Calculated properties

With r2SCAN+rVV10, we obtain for Cs2PtCl4 (space group P4/mmm) a phonon entropy Sph(50 K) of 66.5 J/(mol K), a phonon entropy Sph(100 K) of 138.6 J/(mol K), a phonon entropy Sph(200 K) of 237.3 J/(mol K), a phonon entropy Sph(298 K) of 301.7 J/(mol K), a phonon entropy Sph(600 K) of 420.7 J/(mol K) and a phonon entropy Sph(1000 K) of 508.9 J/(mol K).